Task: estimate the DFT (LDA) result for Ca$_{2}$MnO$_{3}$Br [P4/nmm] (remark: not the ground state; doubtful: it includes the strain energy of another functional's geometry).
Answer: formation energy from the elements -2.65 eV per atom

Q: What does DFT (r2SCAN) give for the (001) surface of MoAl3 [C2/m] (ending in Al over Al and Mo)?
A: The outward relaxation of surface Al atoms relative to the slab center is -0.14 Å.

Task: estimate the DFT (r2SCAN) result for Na$_{5}$Zr$_{2}$F$_{13}$ [C2/m].
Answer: frequency of the strongest IR mode 459 cm^-1, highest infrared intensity among the vibrational modes 893 km/mol, total IR intensity 4807 km/mol and maximum polar-mode LO frequency ω$_{LO}$ 599 cm^-1

Q: What does r²SCAN+rVV10 give for NaCaBr$_{2}$Cl [Cmcm]?
A: The mean atomic volume is 27.1 Å3/atom.

Q: What does r²SCAN+rVV10 give for tetragonal Sn (100)/tetragonal InGaAs$_{2}$ (100) [zincblende (110)]?
A: The minimum interfacial distance is 2.72 Å and the interface dipole potential step ΔV is -0.47 eV.

Q: What does PET-OMAD-S (machine-learned potential) give for Cs4Bi3SbN4 [Cm]?
A: The modulus of rigidity (Hill average) is 6.27 GPa, the aggregate Young's modulus Y (VRH) is 15.28 GPa, the highest Gamma-point phonon wavenumber of the calculated cell is 2071 cm^-1, the alloy formation enthalpy from the C2/m parent compounds CsBiN and CsSbN is -0.332 meV/atom, the Voigt-Reuss-Hill Poisson ratio ν$_{VRH}$ is 0.218 and the isotropic aggregate V$_{P}$ is 1.874 km s⁻¹.

Q: What does r²SCAN+rVV10 give for Mn(C$_{4}$H$_{4}$N$_{2}$)$_{2}$(SeCN)$_{2}$ [C2/m]?
A: The avg. on-site spring constant k of Mn is 121 N/m, the avg. on-site spring constant k of C is 795 N/m, the avg. on-site spring constant k of N is 611 N/m, the avg. on-site spring constant k of H is 232 N/m and the avg. on-site spring constant k of Se is 166 N/m.

Q: What does DFT (r2SCAN) give for SrGa$_{2}$SnO$_{6}$ [R$\bar{3}$] (at 600 K)?
A: The phonon thermal conductivity (κ$_{ph}$) is 3.1 W/m·K, the lattice thermal conductivity κ$_{l}$ in the absence of isotopic disorder is 3.1 W/m·K, the lattice thermal conductivity including grain-boundary scattering (100 nm grains) is 2.5 W/m·K, the phonon thermal diffusivity is 1.1 mm²/s, the isochoric heat capacity per unit volume is 2.77 MJ/(m³ K) and the mode-heat-capacity-weighted average anharmonic linewidth as a percentage of frequency is 5.4.

Q: What does hybrid DFT (HSE06) give for C$_{24}$H$_{30}$N$_{6}$O$_{6}$S$_{4}$ [P$\bar{1}$]?
A: The calculated E$_{gap}$ is 3.56 eV.

Q: What does r²SCAN+SOC give for p-type carriers in MgTi$_{2}$O$_{2}$(PO$_{4}$)$_{2}$ [P2$_{1}$/c]?
A: The Seebeck coefficient at 900 K and a carrier concentration of 1e+18 cm⁻³ is 824 μV/K, the Seebeck coefficient at 900 K and a carrier concentration of 1e+19 cm⁻³ is 626 μV/K, the Seebeck coefficient at 900 K and a carrier concentration of 1e+20 cm⁻³ is 428 μV/K and the Seebeck coefficient at 900 K and a carrier concentration of 1e+21 cm⁻³ is 228 μV/K.

Q: What does r²SCAN+rVV10 give for Ra2CdSb2 [Ibam]?
A: The mean Bader basin volume V$_{Bader}$ of Ra is 36.1 Å³, the mean Bader basin volume V$_{Bader}$ of Cd is 22.6 Å³ and the mean Bader basin volume V$_{Bader}$ of Sb is 52.9 Å³.

Task: estimate the r²SCAN+rVV10 result for TlZnScCl6 [P-31c].
Answer: formation energy from the elements -1.84 eV per atom

Q: What does DFT (r2SCAN) give for Ba$_{2}$PdAu [P2$_{1}$/m]?
A: The calculated E$_{gap}$ is 0.00 eV.

Task: estimate the DFT (r2SCAN) result for HfPdSi [Pnma] (remark: metallic, and in good metals electrons carry most of the heat).
Answer: B/G 1.79, longitudinal sound velocity v$_{L}$ 5.41 km s⁻¹, shear wave velocity 3.06 km s⁻¹, mean sound speed 3.40 km s⁻¹, Debye temperature θ$_{D}$ 402 K and κ$_{min}$ 1.0 W/m·K

Q: What does DFT (r2SCAN) give for Zr$_{4}$NiCu [P4/mcc]?
A: The mean atomic volume is 18.7 Å3/atom.

Task: estimate the hybrid DFT (HSE06) result for Ni$_{2}$Ge$_{3}$O$_{8}$ [C2/m].
Answer: size of the largest magnetic moment inside any nickel atomic sphere 1.70 Bohr magnetons